[PBEsol] Ga2NiRh3 (Cmmm, #65): longitudinal wave velocity of the polycrystalline aggregate = 5.370 km s⁻¹, transverse acoustic velocity v_T in polycrystalline form = 2.475 km s⁻¹, Θ_D (elastic) = 353.5 K
[PET-MAD-S 1.6 (machine-learned potential)] AlIn3P2As2 (Amm2, #38): wavenumber of the lowest-lying optical phonon at the Brillouin zone centre (negative if imaginary) = 46.68 cm⁻¹
[HISS] Al2BaTe4 (P4/nbm, #125), (100) face, slab thickness = 12.7 Å: CBM depth below vacuum = 3.35 eV
[r2SCAN] Sn2Mg4Ca (P42/mnm, #136), (110) face, terminated by a half-occupied layer of Mg, with Sn beneath: work function φ = 3.58 eV
[PET-MAD-S 1.6 (machine-learned potential)] ScTi2N (Cmmm) (remark: without LO-TO splitting): highest phonon wavenumber at q = 0 (without LO–TO splitting) = 567 cm⁻¹
[HSE06] CaAs2O6 (P-31m), (10-10) surface, ending in 2 O over As, from the bulk band edges: E_vac − E_VBM = 10.08 eV
[r2SCAN+rVV10] BiAs2S4 (P1, #1): gravimetric heat capacity at constant volume (298 K) = 0.331 J/(g K)
[r2SCAN+rVV10 with HSE06 band edges] Cd2HgS3 (Cmc21, #36), N_{S} defect, 8b lattice site, (x, y, z) = (0.17, 0.34, 0.12), growth limit where this defect forms most easily: energy of defect formation with the Fermi level at the gap centre = 4.04 eV
[PET-OMAD-S (machine-learned potential)] ordered Ga0.5Al0.5N (R-3m, #166), under an applied pressure of 3 GPa (remark: without LO-TO splitting): highest phonon wavenumber at q = 0 (without LO–TO splitting) = 769 cm⁻¹
[r2SCAN+rVV10 with HSE06 band edges] WB(001) (I41/amd) on ZrO2(111) (Fm-3m) (remark: this method failed a lab check: a barrier's change between two metals on one substrate): n-type barrier height = 1.73 eV, p-type barrier height = 3.27 eV
[r2SCAN] AuCuK2O4 (Amm2, #38): wavenumber of the lowest-lying optical phonon at the Brillouin zone centre (negative if imaginary) = 83.75 cm⁻¹
[r2SCAN] ZnCu2GeSe2S2 (Pmn21, #31) (remark: no self-trapped carrier was found): energy gain upon hole self-trapping = 0.00 eV
[r2SCAN+rVV10 and r2SCAN] SmTlSe2 (R-3m, #166): Froehlich coupling parameter of the electron polaron = 2.22, binding energy of the electron polaron = 45 meV, electron effective mass including polaronic renormalisation = 1.3 m_e, dimensionless Fröhlich hole–phonon coupling constant = 1.19, polaron binding energy for holes = 24 meV, polaron mass for holes = 0.33 m_e
[r2SCAN+rVV10 with HSE06 band edges] GeTe(11-20) (R3m)/SiC(100) (F-43m) interface, fit 2: VBO (GeTe − SiC) = 1.97 eV, CBO (GeTe − SiC) = 0.447 eV
[r2SCAN+rVV10] AgAsSe (Pnma): heat of formation = -0.06 eV/atom
[LDA] Ti2Si2O7 (C2/m, #12), uniaxially strained by +0.75% along [010]: electronic DOS in a window of about ±0.4 eV centered on the Fermi energy = 0.577 states/eV per atom, electron spin polarization in an energy window around E_F = 42.12 %, largest on-site spin moment = 0.604 Bohr magnetons
[r2SCAN] Mg2Au4AlSn (R-3m): bulk modulus K = 92 GPa
[PBEsol] Nb5TaP6 (C2, #5), neutral H_{i} defect, 36 atoms per supercell, pure elements as reference: E_f = -0.28 eV
[rVV10] MgS2C2O6F6 (R-3), sheet, 2 layers: cleavage energy = 0.16 J/m^2
[r2SCAN+rVV10] HfPo2 (P-3m1, #164): V/N = 33.1 Å³/atom
[r2SCAN] Y3Ru3InGa8 (Pm-3m): second-order elastic constant C11 = 188 GPa, second-order elastic constant C12 = 86.8 GPa, second-order elastic constant C44 = 78.6 GPa
[r2SCAN+rVV10] PdPrI (P-3m1, #164): splitting of the top two valence bands = 1.22 eV
[LDA] Ga5YLa4 (P4/mmm, #123), (101) face, slab thickness = 3.6 Å (remark: doubtful: it includes the strain energy of another functional's geometry): E_surf = 1.20 J/m^2
[r2SCAN+rVV10] Al(110)–ML MoSSe (Se side down) interface: unrelaxed W_sep = 0.597 J/m^2, vertical distance between the monolayer and the surface = 2.625 Å, work function Φ of the contact = 4.096 eV
[r2SCAN+rVV10] melt-quenched amorphous Si0.4Al0.31Hf0.29O0.74N0.74 (remark: a learned potential made the glass): specific heat capacity in the harmonic approximation at 500 K = 0.546 J/(g K), specific heat capacity in the harmonic approximation at 600 K = 0.576 J/(g K)
[r2SCAN+rVV10] CuCaTlCl4 (P21/m, #11): V_zz(Tl) = -11.2 ×10²¹ V/m², asymmetry parameter of the electric field gradient at Tl = 0.33, V_zz(Ca) = 2.05 ×10²¹ V/m², asymmetry parameter of the electric field gradient at Ca = 0.98, magnitude of the Ca quadrupole coupling constant = 2.03 MHz, highest NQR transition frequency for Ca = 0.390 MHz
[r2SCAN+rVV10] ordered BaBr0.5Cl1.5 (P-4m2, #115): conduction-band density-of-states effective mass = 2.0 m_e, conduction band effective density of states N_c at 300 K = 6.9e+19 cm⁻³, ΔE to next CB = 0.00 eV, hole effective mass m_p* = 1.6 m_e, m_dh* = 6.4 m_e, effective density of states in the valence band at 300 K = 4.1e+20 cm⁻³
[HSE06] Mg2Hg2SeTe3 (Pm): heat of formation = -0.68 eV/atom
[r2SCAN+U] Bi2FeAlO6 (R3): bulk modulus K = 120 GPa
[HSEsol] Y-124 (Cu4YBa2O8): elastic stiffness constant C33 = 221 GPa, elastic stiffness constant C44 = 6.9 GPa, elastic stiffness constant C66 = 62.4 GPa
[r2SCAN] Sn2In2LaBa (P-3m1, #164): ρλ product along the least favorable axis = 31.0 ×10⁻¹⁶ Ω m²
[HSE06] chalcopyrite InCuTe2, N_{Te} defect: charge-state transition level (0/1-) referenced to the VBM = 0.04 eV, charge-state transition level (0/1-) under the CBM = 0.98 eV